With HSE06, we obtain for the complex formed by Mg-site Ga and Mg-site Ga in MgO a metastable E(2+/+) - E_VBM of 5.49 eV, a metastable E_CBM - E(2+/+) of 1.05 eV, a metastable E(+/0) - E_VBM of 5.02 eV, a metastable E_CBM - E(+/0) of 1.52 eV, a metastable E(0/−) - E_VBM of 6.13 eV and a metastable E_CBM - E(0/−) of 0.41 eV.